First-principles data

Task: estimate the DFT-r2SCAN result for orthorhombic Mg4 Y1 Zn2 (space group #65).
Answer: bulk modulus B_0 52 GPa

Q: What does DFT-r2SCAN give for the (100) facet of cubic Pd1 Si1 Sr1 (space group #198) (outermost layer Si, subsurface Sr)?
A: The electron work function is 3.38 eV.

Task: estimate the DFT-HSE06 result for tetragonal Ga1 Mo1 Sb1 (space group #107) (same cell size and shape as MoAlSb).
Answer: calculated energy band gap 0.00 eV

Task: estimate the DFT-r2SCAN result for GaAl3As2Bi2 (space group Cm).
Answer: largest normal-mode wavenumber at the simulation cell's Brillouin-zone center 349.0 1/cm